Mg6PdGa2 (space group P-62m)
functional: r2SCAN
Re εr at 633 nm wavelength: -26
imaginary dielectric function ε2(633 nm): 25

hexagonal AgAs₂AuBa₂ (space group P6̄m2, No. 187)
functional: r²SCAN+rVV10
Re εr at 633 nm wavelength: 16
imaginary dielectric function ε2(633 nm): 10

hexagonal BaCaSn (space group P6̄2m, No. 189)
functional: r2SCAN
Re εr at 633 nm wavelength: 6.0
imaginary dielectric function ε2(633 nm): 20

cubic FeGeRuV (space group F4̄3m, No. 216)
functional: r2SCAN
Re εr at 633 nm wavelength: 7.1
imaginary dielectric function ε2(633 nm): 28

tetragonal AsInPd₆ (space group P4/mmm, No. 123)
functional: r2SCAN
Re εr at 633 nm wavelength: -5.6
imaginary dielectric function ε2(633 nm): 36

rhombohedral AlPPt₆Sr₂ (space group R3̄m, No. 166)
functional: r2SCAN
Re εr at 633 nm wavelength: 4.0
imaginary dielectric function ε2(633 nm): 17

monoclinic Nb₂PtSi₂ (space group C2/m, No. 12)
functional: r2SCAN
Re εr at 633 nm wavelength: 4.7
imaginary dielectric function ε2(633 nm): 21

TiFe2Ir (space group F-43m)
functional: r2SCAN
Re εr at 633 nm wavelength: 1.8
imaginary dielectric function ε2(633 nm): 22

tetragonal CuMgPtZn (space group I4̄m2, No. 119)
functional: r2SCAN
Re εr at 633 nm wavelength: -14
imaginary dielectric function ε2(633 nm): 9.2

Zr3Tc (space group Immm)
functional: r2SCAN
Re εr at 633 nm wavelength: 5.2
imaginary dielectric function ε2(633 nm): 23

trigonal Ga₂Ti₃V (space group P3̄m1, No. 164)
functional: r2SCAN
Re εr at 633 nm wavelength: 7.6
imaginary dielectric function ε2(633 nm): 26

rhombohedral Ag₁₂Pd₅Sr₂ (space group R3̄m, No. 166)
functional: r2SCAN
Re εr at 633 nm wavelength: -7.4
imaginary dielectric function ε2(633 nm): 11